Simulation summary

1. Fe3PdPtNi [P3m1]: LDA conventional cell volume 73.37 Å³, number of formula units Z 1, volume per atom 12.23 Å³
2. Bi<sub>2</sub>Sn<sub>3</sub>I<sub>6</sub> [P-3m1, trigonal]: r2SCAN+rVV10 conventional cell volume (Z = 1) 439.7 Å³
3. Eu<sub>3</sub>Lu<sub>4</sub>O<sub>9</sub> [C2/m, monoclinic]: r2SCAN conventional cell volume 456.6 Å³, number of formula units Z 2
4. BaAuCdGe<sub>2</sub> [I-4m2, tetragonal]: PET-OMat-S (machine-learned potential) conventional cell volume 244.5 Å³, number of atoms in the cell 10, volume per atom 24.45 Å³
5. YRh<sub>2</sub>IrC [P4/mmm, tetragonal]: r2SCAN conventional cell volume 72.30 Å³, number of atoms in the cell 5
6. Li<sub>2</sub>MgI<sub>4</sub> [P-1, triclinic]: PBEsol conventional cell volume 411.5 Å³, number of atoms in the cell 14
7. WTe<sub>3</sub>O<sub>12</sub> [P-1, triclinic]: r2SCAN conventional cell volume 188.6 Å³, number of formula units Z 1, volume per atom 11.79 Å³
8. Cu2Te3 [C2/m]: r2SCAN+rVV10 conventional cell volume 458.6 Å³, number of atoms in the cell 20
9. ZnGe(NH<sub>3</sub>)<sub>2</sub>S<sub>3</sub> [R3, rhombohedral]: HSE06 conventional cell volume (hexagonal axes) 2710 Å³, number of atoms in the cell 117
10. B1 indium mononitride: r2SCAN conventional cell volume (8 atoms) 101.4 Å³, volume per atom 12.67 Å³
11. SrLa<sub>2</sub>AlC [P4/mmm, tetragonal]: r2SCAN conventional cell volume (Z = 1) 144.8 Å³, volume per atom 28.97 Å³
12. AlInN2 [R-3m]: PET-OMAD-S (machine-learned potential) conventional cell volume (hexagonal axes) 124.5 Å³, number of atoms in the cell 12
13. Hf3FeAl4 [P4/mmm]: PET-OMat-S (machine-learned potential) conventional cell volume 135.8 Å³, number of formula units Z 1
14. VFe<sub>3</sub>N [P4/mmm, tetragonal]: PBEsol (remark: doubtful) conventional cell volume (Z = 1) 51.48 Å³
15. LiNbCl6 [R-3]: r2SCAN+rVV10 conventional cell volume (hexagonal axes, Z = 3) 550.3 Å³, volume per atom 22.93 Å³
16. W<sub>2</sub>IrNi [Pmm2, orthorhombic]: r2SCAN+SOC conventional cell volume (4 atoms) 56.36 Å³
17. CdHg<sub>2</sub>Te<sub>3</sub> [I-4m2, tetragonal]: Stillinger-Weber (force field) conventional cell volume (Z = 2) 405.5 Å³, volume per atom 33.79 Å³
18. Ti<sub>2</sub>BiAlO<sub>6</sub> [R3, rhombohedral]: SevenNet-0 (machine-learned potential) conventional cell volume (hexagonal axes, 30 atoms) 340.1 Å³, volume per atom 11.34 Å³
19. Fe (elemental iron) [Fm-3m, cubic]: PBEsol (remark: doubtful) conventional cell volume 40.03 Å³, number of atoms in the cell 4
20. Al<sub>2</sub>Y [I4/mmm, tetragonal]: SCAN+rVV10 conventional cell volume (Z = 2) 126.1 Å³
21. Mg<sub>12</sub>Ag<sub>2</sub>AlGa [Cmmm, orthorhombic]: PBEsol conventional cell volume 654.8 Å³, number of formula units Z 2, volume per atom 20.46 Å³
22. CuNi<sub>3</sub>Fe<sub>5</sub>Cr<sub>3</sub>O<sub>16</sub> [Cm, monoclinic]: r2SCAN conventional cell volume (Z = 2) 569.5 Å³, volume per atom 10.17 Å³
23. BaTiO<sub>3</sub> (barium metatitanate) [C222<sub>1</sub>, orthorhombic]: r2SCAN conventional cell volume 547.6 Å³, number of atoms in the cell 40, volume per atom 13.69 Å³
24. Mg<sub>5</sub>ZnGeO<sub>8</sub> [Immm, orthorhombic]: rigid-ion Morse (force field) conventional cell volume (30 atoms) 302.2 Å³